Computed values

* BaZnPF (P4/nmm), at 300 kelvin: r2SCAN frequency below which heat is carried in 100 nm grains (50%) 65 cm-1, frequency below which heat is carried in 100 nm grains (90%) 190 cm-1
* Al4GeO8 (C2/m): r2SCAN calculated least direct gap 4.86 eV
* B-Ta2O5 (C2/c), Ir on Ta's site: HSE06 transition level above valence band (+3/+2) 0.34 eV, transition level below conduction band (+3/+2) 4.36 eV, transition level above valence band (+2/+1) 0.62 eV, transition level below conduction band (+2/+1) 4.09 eV, transition level above valence band (+1/0) 1.52 eV, transition level below conduction band (+1/0) 3.18 eV
* (001) plutonium dodecaboride surface (Fm-3m), 3.7 Å thick film: PBEsol mean distance to the nearest neighbour 1.747 Å, distance between the film's outermost nuclei 2.426 Å, shortest distance between two atoms 1.648 Å
* GeSiO4 (P3_121): r2SCAN rms displacement along one axis at 298 K (Ge) 0.078 Å, rms displacement along one axis at 298 K (Si) 0.079 Å, rms displacement along one axis at 298 K (O) 0.106 Å
* ZrRhIr (P63/mmc): r2SCAN nearest neighbours (Zr–Rh) 2.59 Å, nearest neighbours (Ir–Ir) 2.76 Å
* Cr2MnFeAl2 (P4mm): r2SCAN shear modulus 64.0 GPa, Young's modulus 158 GPa, Poisson ratio 0.23, density 5.44 g/cm³, hydrostatic bulk modulus 97.3 GPa, universal anisotropy index 5.3
* PdAu8 (I4/mmm): r2SCAN formation energy -0.04 eV per atom
* Co67Fe11Y10B12 glass: r2SCAN (remark: a learned potential made the glass) harmonic heat capacity (500 K) 0.428 J/(g K), harmonic heat capacity (600 K) 0.434 J/(g K)
* V2AlZn2 (P1): PET-OMat-S (machine-learned potential) volume 14.3 Å³ per atom
* silver tetrathiophosphate (Pmn2_1): r2SCAN bulk modulus 44 GPa
* W4V3 (R-3m): PBEsol elastic constant C33 381.3 GPa, elastic constant C44 107.5 GPa, Poisson's ratio (Hill average) 0.342, longitudinal speed of sound in a polycrystal 5.227 km/s, transverse speed of sound in a polycrystal 2.559 km/s, elastic Debye temperature 350.8 K
* MnNbO3 (P-1), at 300 kelvin: r2SCAN+U lattice thermal conductivity (a) 7.2 W/(m K), lattice thermal conductivity (b) 7.4 W/(m K), lattice thermal conductivity (c) 6.0 W/(m K)
* cubic Mg3B7O13Br boracite: r2SCAN volume 9.2 Å³ per atom
* Cs2MnV2O6Br2 (Cmm2): r2SCAN+U mean phonon frequency (Cs) 52 cm-1, mean phonon frequency (Mn) 150 cm-1, mean phonon frequency (V) 408 cm-1, mean phonon frequency (O) 416 cm-1, mean phonon frequency (Br) 81 cm-1
* BaPr2NiO5 (Immm): r2SCAN+U highest phonon frequency 706 cm-1, highest longitudinal phonon frequency at gamma 706 cm-1, mean phonon frequency 262 cm-1, Debye temperature of the mean phonon frequency 502 K, widest phonon gap 118 cm-1, zero point energy 48.6 meV/atom
* BaSiN2 (Cmce), (021) surface, ending in SiN2 over Ba: r2SCAN filled surface states above valence top 0.11 eV, empty surface states below conduction bottom 1.03 eV, tensile surface stress averaged over directions 0.3 N/m
* Ti2Rh5P (Pbam): r2SCAN interband ε2 (3 eV) 35, interband ε2 (5 eV) 10
* R-3m Bi(01-12) on Pa-3 MgSe2(100): r2SCAN+rVV10 shortest distance across 3.19 Å, interface dipole -0.26 eV
* Ba5AlI5 (C2/m): r2SCAN+rVV10 formation energy -1.47 eV per atom
* La2ZrTe5 (Pnma): r2SCAN+rVV10 field gradient Vzz (La) 5.38 ×10²¹ V/m², field gradient's asymmetry (La) 0.08, quadrupole coupling size (La) 26.8 MHz, highest NQR line (La) 5.73 MHz, field gradient Vzz (Zr) 5.13 ×10²¹ V/m², field gradient's asymmetry (Zr) 0.64
* scandium monoselenide (P-6m2), S_Se, 1 in every 18 substituted: r2SCAN lattice constant a 3.659 Å, lattice constant c 3.537 Å, mean distance from the doped site to its 6 nearest neighbours 2.689 Å, change in volume per atom -0.646 %
* Nb6Mn6BeSi3As2 (P321): r2SCAN+DMFT at 600 K with a fixed double counting, paramagnetic paramagnet's gap by DMFT 0.0 eV, largest instantaneous local moment along one axis by DMFT 2.23 μB, paramagnet's largest lasting local moment along one axis by DMFT 0.99 μB
* La2PbSe (I4_1/amd): r2SCAN+rVV10 nearest neighbours (La–Se) 3.11 Å, nearest neighbours (La–Pb) 3.19 Å
* Ru3Al2Si3 (P-1), interstitial Al: HSE06 transition level above valence band (+3/+1) 0.31 eV, transition level below conduction band (+3/+1) 0.29 eV
* Ba4AlSn3 (Pmm2): r2SCAN states at the Fermi level 0.39 per eV per atom
* zinc-blende ZnS (F-43m), Ag_Zn–V_S center: HSE06 (remark: shallow levels aren't counted) highest stable charge 1 e, lowest stable charge -1 e
* RbTb2Ag3Te5 (Cmcm): r2SCAN+rVV10 mean electron effective mass 0.51 electron masses
* La2RhPtIn4 (Amm2): r2SCAN nearest neighbours (La–Rh) 2.79 Å, nearest neighbours (Pt–In) 2.80 Å, nearest neighbours (Rh–In) 2.82 Å, nearest neighbours (La–Pt) 2.98 Å
* Zr2ZnAl (P4/mmm): r2SCAN nearest neighbours (Zr–Zn) 2.92 Å, nearest neighbours (Zr–Al) 2.98 Å
* InSnSb2 (R-3m): PBEsol formation energy -0.02 eV per atom
* antimony thiophosphate (P-1): r2SCAN+rVV10 electrons per atom (filled shells, Sb 5s) 1.9, band centre from the valence band top (filled shells, Sb 5s) -7.83 eV, electrons per atom (filled shells, Sb 5p) 2.3, electrons per atom (filled shells, P 3p) 2.8, electrons per atom (filled shells, S 3p) 4.5, band centre from the valence band top (filled shells, S 3p) -2.60 eV